Computed values

1. La3Fe4CmO12 (Pm, No. 6): r²SCAN+U total magnetic moment 7 μB per formula unit, magnetic polarization J 0.34 T
2. SnMgN2 (I-42d, No. 122), electron transport: r²SCAN+SOC Seebeck coefficient α for a doping density of 1e+18/cm³ at 900 K -417 μV K⁻¹, Seebeck coefficient α for a doping density of 1e+19/cm³ at 900 K -227 μV K⁻¹, Seebeck coefficient α for a doping density of 1e+20/cm³ at 900 K -84 μV K⁻¹
3. Ni2Ba2Ge2N (C2/m, No. 12): DFT (r2SCAN) stiffness matrix element C44 21.4 GPa, stiffness matrix element C55 25.9 GPa, stiffness matrix element C66 23.3 GPa, stiffness matrix element C15 -1.0 GPa, stiffness matrix element C25 7.1 GPa, stiffness matrix element C35 -1.7 GPa
4. Mg2AsN3 (Cmc2_1, No. 36): vdW-DF-cx (remark: doubtful: it includes the strain energy of another functional's geometry) E_form -0.67 eV per atom
5. Zn3Ag13 (Amm2, No. 38): DFT (r2SCAN) E_form -0.01 eV per atom
6. BiGaNi2Zr2 (I-42d, No. 122): DFT (r2SCAN) (remark: without LO-TO splitting) highest Γ-point phonon frequency 242 1/cm
7. La2Ag2O5 (C2/m), at 2 GPa: hybrid DFT (HSE06) calculated band gap 0.00 eV
8. In2Cu2SO3 (Cm, No. 8): DFT (r2SCAN) (remark: doubtful: the cells may differ in a second way, such as a distortion that only some of them made, so their differences needn't come from the stated change) E_form -1.05 eV per atom
9. Mg4PdPtSi2 (P-6m2): DFT (r2SCAN) principal component of the electric field gradient at the palladium site 6.59 ×10²¹ V/m², asymmetry parameter η of the Pd EFG tensor 0.00, size of the Pd NMR quadrupolar coupling CQ 105 MHz, highest zero-field quadrupole resonance frequency of the Pd nuclei 31.5 MHz
10. ScLiO2 (I4_1/amd, No. 141), substitutional zirconium impurity at the scandium site (Zr_Sc): r²SCAN with HSE06 band edges (remark: further charges may be stable) (+/0) level relative to the valence band maximum 5.11 eV, (+/0) level's depth below the conduction band minimum 0.65 eV, (-/2-) level relative to the valence band maximum 5.65 eV, (-/2-) level's depth below the conduction band minimum 0.11 eV
11. AgNiZr4 (P4/mcc, No. 124): DFT (r2SCAN) interband ε2 at 0.5 eV 127, interband ε2 at 0.75 eV 75, interband ε2 at 1 eV 57, interband ε2 at 1.25 eV 39, interband ε2 at 1.5 eV 30, interband ε2 at 2 eV 17
12. CuCsIF (P3m1, No. 156): r²SCAN+rVV10 size of the Cu NMR quadrupolar coupling CQ 21.4 MHz, highest zero-field quadrupole resonance frequency of the Cu nuclei 10.7 MHz, principal component of the electric field gradient at the iodine site -26.6 ×10²¹ V/m², asymmetry parameter η of the I EFG tensor 0.00, size of the I NMR quadrupolar coupling CQ 442 MHz, highest zero-field quadrupole resonance frequency of the I nuclei 133 MHz
13. UK3Cl6 (P2_1/c, No. 14): r²SCAN+U number of 3p electrons per potassium atom in filled states 6.0, centre of gravity of the occupied K 3p states with respect to the top of the valence band -14.33 eV, number of 6d electrons per uranium atom in filled states 1.7, number of 5f electrons per uranium atom in filled states 3.2, centre of gravity of the occupied U 5f states with respect to the top of the valence band -0.08 eV, number of 3p electrons per chlorine atom in filled states 5.6
14. GaZnKF6 (Imma, No. 74): DFT (r2SCAN) size of the Zn NMR quadrupolar coupling CQ 12.6 MHz, highest zero-field quadrupole resonance frequency of the Zn nuclei 3.60 MHz, principal component of the electric field gradient at the gallium site 4.24 ×10²¹ V/m², asymmetry parameter η of the Ga EFG tensor 0.23, size of the Ga NMR quadrupolar coupling CQ 17.5 MHz, highest zero-field quadrupole resonance frequency of the Ga nuclei 8.83 MHz
15. GaBeCuSe3 (Cm, No. 8): hybrid DFT (HSE06) calculated band gap 1.79 eV
16. TlRbSO4 (Cmcm, No. 63): r²SCAN shifted to the HSE06 gap n (E ∥ a, λ = 589 nm) 1.73, nb(589 nm) 1.74, refractive index along the c axis at 589 nm 1.75
17. Zr2CrPd9 (P4/mmm): DFT (r2SCAN) electronic DOS at the Fermi energy 0.38 per eV per atom
18. Ga4Cu2PdCa (R-3m, No. 166): DFT (r2SCAN) ρ × λ (worst axis) 112 ×10⁻¹⁶ Ω m²
19. BaIn2Te4 (P4/nbm), (101) surface, 5.4 Å film: DFT (LDA) surface electron affinity 3.75 eV
20. NbC2H6SeCl5 (Cmc21): r²SCAN+rVV10 energy above the convex hull 20 meV/atom, atomisation energy per atom 3.77 eV per atom, mass per unit volume 2.48 g/cm3
21. PdBe2O4 (Cmmm, No. 65): SevenNet-l3i5 (machine-learned potential) lowest optical phonon frequency at Γ (imaginary shown as negative) -487.0 1/cm
22. InCuSiTe4 (I-4, No. 82): hybrid DFT (HSE06) ion-clamped dielectric constant 8.76, index of refraction (n) 2.96, n_max − n_min 0.005, normal-incidence reflectivity from ε∞ 0.245, electronic polarizability 37.2 Å³ per formula unit
23. Pb2Mg2SSe3 (P3m1, No. 156): MGGAC hole effective mass (harmonic mean over directions) 0.629 m0
24. InNi2Sc8 (C2/m, No. 12): DFT (r2SCAN) principal component of the electric field gradient at the nickel site 6.57 ×10²¹ V/m², asymmetry parameter η of the Ni EFG tensor 0.55, size of the Ni NMR quadrupolar coupling CQ 25.7 MHz, highest zero-field quadrupole resonance frequency of the Ni nuclei 13.5 MHz, principal component of the electric field gradient at the indium site -2.08 ×10²¹ V/m², asymmetry parameter η of the In EFG tensor 0.88
25. AlSc2YC (P4/mmm, No. 123): DFT (r2SCAN) stiffness matrix element C11 206 GPa, stiffness matrix element C12 53.9 GPa, stiffness matrix element C13 32.9 GPa, stiffness matrix element C33 221 GPa, stiffness matrix element C44 71.7 GPa, stiffness matrix element C66 90.4 GPa
26. YRh4Ga3 (R-3m): DFT (r2SCAN) interband ε2 at 0.5 eV 19, interband ε2 at 0.75 eV 20, interband ε2 at 1 eV 25, interband ε2 at 1.25 eV 25, interband ε2 at 1.5 eV 25, interband ε2 at 2 eV 21
27. Ti2AgLa5O7S5 (Pnma, No. 62): hybrid DFT (HSE06) calculated smallest direct band-gap energy Eg,dir 2.74 eV, calculated energy gap including spin-orbit interaction 2.70 eV [experiment: band gap 2.2 eV]
28. Cu2Mg2Sc3 (Cmmm, No. 65): DFT (r2SCAN) B0 61 GPa
29. Si(100)/Sc5Si3 interface, with Bi segregated at the interface: r²SCAN with HSE06 band edges (remark: this method failed its lab check) Schottky barrier height for electrons 0.25 eV, Schottky barrier height for holes 0.87 eV
30. SrCaZn2F8 (I-4), at 300 K: DFT (r2SCAN) median mean free path Λ of thermal energy carriers 6.2 nm, thermal-conductivity-weighted median phonon group velocity 2.4 km/s, median τph (heat carriers) 2.4 ps
31. Nb5Zr (Cmmm, No. 65): DFT (r2SCAN) Re(ε) at 633 nm -6.0, ε″(633 nm) 15
32. Ba2LuBiO6 (R-3): DFT (r2SCAN) principal component of the electric field gradient at the barium site 2.28 ×10²¹ V/m², asymmetry parameter η of the Ba EFG tensor 0.00, size of the Ba NMR quadrupolar coupling CQ 13.0 MHz, highest zero-field quadrupole resonance frequency of the Ba nuclei 6.50 MHz, principal component of the electric field gradient at the lutetium site 1.58 ×10²¹ V/m², asymmetry parameter η of the Lu EFG tensor 0.00